Simulation summary

According to r²SCAN, PrFeSi<sub>2</sub> in Cmcm, orthorhombic (remark: 4f moments left out) has a d ln μ/d ln V of the magnetic moment μ of 1.36 and an incompressibility K of 101 GPa.
At the r²SCAN level, Fe<sub>2</sub>Pt<sub>3</sub>Au in P4/mmm, tetragonal shows a d ln μ/d ln V of the magnetic moment μ of 0.39 and an incompressibility K of 206 GPa.
At the r²SCAN level, MoCo4Pt in F-43m shows a d ln μ/d ln V of the magnetic moment μ of 1.01 and an incompressibility K of 228 GPa.
At the r²SCAN level, Ba2Sr3Si4 in P21/c shows a d ln μ/d ln V of the magnetic moment μ of -0.24 and an incompressibility K of 33.6 GPa.
According to r²SCAN, Cu<sub>3</sub>FeSe<sub>4</sub> in P-43m, cubic has a d ln μ/d ln V of the magnetic moment μ of 0.05 and an incompressibility K of 33.5 GPa.
According to r²SCAN, MnCo<sub>2</sub>Ga<sub>4</sub> in P4/mmm, tetragonal has a d ln μ/d ln V of the magnetic moment μ of 2.25 and an incompressibility K of 108 GPa.
At the r²SCAN level, Sr<sub>2</sub>CuF<sub>8</sub> in C2/m, monoclinic shows a d ln μ/d ln V of the magnetic moment μ of 0.04 and an incompressibility K of 59.0 GPa.
According to r²SCAN+rVV10, BaCaPdAl in R3m, rhombohedral has a d ln μ/d ln V of the magnetic moment μ of -0.82 and an incompressibility K of 22.8 GPa.
At the r²SCAN level, NiFe<sub>2</sub>Se<sub>4</sub> in C2/m, monoclinic shows a d ln μ/d ln V of the magnetic moment μ of 1.23 and an incompressibility K of 48.3 GPa.
At the r²SCAN level, Zr2CoGa2 in C2/m shows a d ln μ/d ln V of the magnetic moment μ of 4.39 and an incompressibility K of 125 GPa.
At the r²SCAN level, V<sub>6</sub>MoMn in P4/mmm, tetragonal shows a d ln μ/d ln V of the magnetic moment μ of 7.72 and an incompressibility K of 148 GPa.
According to r²SCAN, La<sub>2</sub>CoNi<sub>3</sub>Sb<sub>4</sub> in P-4m2, tetragonal has a d ln μ/d ln V of the magnetic moment μ of 0.71 and an incompressibility K of 101 GPa.
At the r²SCAN level, CrFe<sub>3</sub>Sb<sub>4</sub> in P-3m1, trigonal shows a d ln μ/d ln V of the magnetic moment μ of 0.93 and an incompressibility K of 76.4 GPa.
At the r²SCAN level, Mn<sub>2</sub>Pd<sub>3</sub>Au<sub>4</sub> in C2/m, monoclinic shows a d ln μ/d ln V of the magnetic moment μ of 0.24 and an incompressibility K of 151 GPa.
At the r²SCAN level, FeRu<sub>6</sub>Al<sub>5</sub> in Immm, orthorhombic shows a d ln μ/d ln V of the magnetic moment μ of 1.02 and an incompressibility K of 224 GPa.
At the r²SCAN level, Co<sub>3</sub>Al<sub>3</sub>Si in R-3m, rhombohedral shows a d ln μ/d ln V of the magnetic moment μ of 1.93 and an incompressibility K of 172 GPa.
According to r²SCAN, VRuP2 in Pmc21 has a d ln μ/d ln V of the magnetic moment μ of 4.10 and an incompressibility K of 174 GPa.
According to r²SCAN, Ti<sub>5</sub>SnSb<sub>2</sub> in I4/mcm, tetragonal has a d ln μ/d ln V of the magnetic moment μ of 3.27 and an incompressibility K of 121 GPa.
According to r²SCAN, Ba7La in Fm-3m has a d ln μ/d ln V of the magnetic moment μ of -0.12 and an incompressibility K of 9.5 GPa.
At the r²SCAN level, MnRhPdZn in F-43m shows a d ln μ/d ln V of the magnetic moment μ of 0.35 and an incompressibility K of 168 GPa.
According to r²SCAN, Th<sub>2</sub>Fe<sub>17</sub>H<sub>3</sub> in R-3m, rhombohedral has a d ln μ/d ln V of the magnetic moment μ of 0.63 and an incompressibility K of 146 GPa.
At the r²SCAN level, SrSc2Ni9 in R-3m shows a d ln μ/d ln V of the magnetic moment μ of 1.94 and an incompressibility K of 143 GPa.
According to r²SCAN, ordered Ni<sub>3</sub>Sn<sub>0.5</sub>Ge<sub>0.5</sub> in P4/mmm, tetragonal has a d ln μ/d ln V of the magnetic moment μ of 4.04 and an incompressibility K of 199 GPa.
According to r²SCAN, Fe3Al2 in Fdd2 has a d ln μ/d ln V of the magnetic moment μ of 0.65 and an incompressibility K of 145 GPa.
According to r²SCAN, ZnV2Se4 in I41/amd has a d ln μ/d ln V of the magnetic moment μ of 0.24 and an incompressibility K of 76.0 GPa.
At the r²SCAN level, CrMnIr<sub>6</sub> in P4/mmm, tetragonal shows a d ln μ/d ln V of the magnetic moment μ of 1.87 and an incompressibility K of 305 GPa.
According to r²SCAN, ZrMn<sub>2</sub>Ga<sub>5</sub> in I4/mmm, tetragonal has a d ln μ/d ln V of the magnetic moment μ of 1.10 and an incompressibility K of 97.7 GPa.
At the r²SCAN level, ScZr<sub>2</sub>Cu in I4/mmm, tetragonal shows a d ln μ/d ln V of the magnetic moment μ of 3.43 and an incompressibility K of 91.4 GPa.
According to r²SCAN, MgCo4Ga5 in P4/mmm has a d ln μ/d ln V of the magnetic moment μ of 2.18 and an incompressibility K of 124 GPa.
At the r²SCAN level, Ti<sub>6</sub>AlSb in Amm2, orthorhombic shows a d ln μ/d ln V of the magnetic moment μ of 1.92 and an incompressibility K of 119 GPa.
According to r²SCAN, V7Al in R-3m has a d ln μ/d ln V of the magnetic moment μ of 16.5 and an incompressibility K of 128 GPa.
According to r²SCAN, Ba2 O6 Rh1 Ti1 in Fm-3m, no. 225 has a d ln μ/d ln V of the magnetic moment μ of 0.20 and an incompressibility K of 178 GPa.